DFT results

Task: estimate the hybrid DFT (HSE06) result for CeNpSe2S [Cmcm, no. 63].
Answer: calculated smallest valence-to-conduction band separation at the same k-point 0.85 eV

Q: What does DFT (r2SCAN) give for SrAgF6 [P-1, no. 2]?
A: The electron m* at 2° relative to [10−1] is 1.7 m0 and the electron effective mass me* (19° off the b-axis) is 10 m0.

Task: estimate the r2SCAN+rVV10 result for La4GeSb2Te [P2/m, no. 10].
Answer: 5d-projected local density of states at the Fermi level per eV per lanthanum atom 0.13, 4f-projected local density of states at the Fermi level per eV per lanthanum atom 0.026, 4s-projected local density of states at the Fermi level per eV per germanium atom 0.001, 4p-projected local density of states at the Fermi level per eV per germanium atom 0.25, 5s-projected local density of states at the Fermi level per eV per antimony atom 0.001 and 5p-projected local density of states at the Fermi level per eV per antimony atom 0.091

Task: estimate the DFT (r2SCAN) result for Ca3Cu2O5 [Immm].
Answer: E_form -2.26 eV/atom

Task: estimate the r2SCAN+rVV10 result for Rb2As3 [Fmmm, no. 69].
Answer: Rb RMS displacement per axis at 0 K 0.056 angstrom and As RMS displacement per axis at 0 K 0.054 angstrom

Q: What does r2SCAN+U and HSE06 give for Sr2TaVO6 [I4/m]?
A: The high-frequency relative permittivity is 4.52, the ε_ionic is 21.3, the refractive index is 2.13, the birefringence is 0.027, the optical reflectivity at photon energies below Eg is 0.130 and the electronic polarizability volume is 16.1 Å³ per formula unit.

Task: estimate the r2SCAN+rVV10 result for Im-3m V(100) on I4/mmm Hf3Te2(001).
Answer: ideal work of separation 1.49 J/m2, closest atomic contact across the interface 2.62 angstrom and ΔΦ (film relative to the substrate) -0.0655 eV

Task: estimate the DFT (r2SCAN) result for Ti2RhGa [Cmmm, no. 65].
Answer: bare conduction-electron plasma energy Ep 4.59 eV, lowest principal unscreened plasma frequency 3.67 eV, lowest plasmon frequency 15.94 eV, solar-weighted absorptance of an optically thick sample 40 %, luminous transmittance T_lum for a 10 nm thin film 19 % and bandwidth of hyperbolic dispersion 0.00 eV

Task: estimate the HLE16 result for CoB2PbO6 [R-3, no. 148].
Answer: net magnetic moment μ 0.30 μ_B/atom

Q: What does DFT (r2SCAN) give for AgSc4Zr [P4/mmm, no. 123] (on the lattice of MgSc4Zr)?
A: The electronic density of states near the Fermi level (within about 0.2 eV) is 1.461 states/eV per atom, the intraband plasma frequency ωp (isotropic average) is 2.948 eV, the Drude plasma frequency for light polarized in the basal plane is 3.255 eV, the Drude ħω_p (c-axis component) is 2.211 eV, the directionally averaged resistivity–mean free path product is 15.11 10⁻¹⁶ Ω m² and the basal-plane ρλ is 13.01 10⁻¹⁶ Ω m².

Q: What does DFT (r2SCAN) give for Mg5Ga4Al4 [I4/m]?
A: The bandwidth of hyperbolic dispersion is 0.00 eV and the interband ε2 averaged over 800–2500 nm is 59.

Task: estimate the DFT (r2SCAN) result for Dy4Rh7Ge6 [Im-3m, no. 229].
Answer: L* 79, redness (a*) -1, colour coordinate b* 9 and C* (CIELAB color) 9

Task: estimate the DFT (r2SCAN) result for Sc6N5 [C2/m].
Answer: K0 175 GPa

Task: estimate the hybrid DFT (HSE06) result for Ba2ZrSnO6 [Fm-3m].
Answer: volume per atom 14.4 A^3/atom

Q: What does r2SCAN+U+rVV10 give for MnTeF2 [R-3m]?
A: The E_form is -1.96 eV/atom.

In experiments on Al2S3 (wurtzite), the band gap is 4.1 eV (298 K).
Task: estimate the DFT (r2SCAN) result for Al2S3 [R-3c].
Answer: calculated electronic band gap 2.89 eV

Task: estimate the DFT (PBEsol) result for Mn7Ni [Pmmm, no. 47] (remark: doubtful).
Answer: volume per atom 10.5 A^3/atom

Q: What does hybrid DFT (HSE06) give for the complex formed by substitutional antimony on the tin site and substitutional zinc on the tin site (Sb_Sn–Zn_Sn) in cassiterite (tin dioxide) (remark: shallow levels aren't counted)?
A: The upper limit of the stable charge-state range is 2 e and the q_min (most negative stable charge) is -1 e.

Task: estimate the DFT (r2SCAN) result for LaMg9Pd3 [C2/m, no. 12].
Answer: E_form -0.39 eV/atom

Task: estimate the DFT (r2SCAN) result for W6Re2PtC7 [R-3m, no. 166].
Answer: mass per unit volume 16.63 g/cm3, energy relative to the most stable decomposition products 44 meV atom⁻¹, cohesive energy 7.76 eV/atom and electronic density of states at the Fermi level N(EF) 0.23 per eV per atom

Task: estimate the DFT (r2SCAN) result for Zn2In2As2SeS [Pm, no. 6] (+1.12% shear strain between [100] and [010]).
Answer: median ħω of optical transitions 4.695 eV, E_strain 0.184 meV atom⁻¹ and τ 0.205 GPa

Task: estimate the DFT (r2SCAN) result for Mg3AgAu [C2/m, no. 12].
Answer: silver 4d occupation number per atom 9.9, occupied Ag 4d band centre relative to EF -5.39 eV, gold 5d occupation number per atom 9.8 and occupied Au 5d band centre relative to EF -5.17 eV

Task: estimate the r2SCAN+rVV10 result for FrSH [I4/m].
Answer: ΔE_hull 0.0 meV atom⁻¹, mass per unit volume 5.30 g/cm3 and formation energy E_f calculated with spin–orbit coupling (SOC) -0.927 eV/atom

Task: estimate the r2SCAN with spin–orbit coupling result for negative charge carriers (e⁻) in AgScHfS4 [Imma, no. 74] (remark: The undoped crystal's own electrons and holes change the coefficient by 10 μV/K or more up to 10¹⁸ per cm³ at 900 K, and the second set's often at heavier doping and lower temperature too. Those values hang on the gap, and on giving electrons and holes the same relaxation time. r2SCAN usually makes a gap too narrow. HSE06 gives these bands a gap of 1.55 eV).
Answer: Seebeck coefficient α for a doping density of 1e+18/cm³ at 300 K -389 uV/K, Seebeck coefficient α for a doping density of 1e+19/cm³ at 300 K -206 uV/K, Seebeck coefficient α for a doping density of 1e+20/cm³ at 300 K -97 uV/K and Seebeck coefficient α for a doping density of 1e+21/cm³ at 300 K -46 uV/K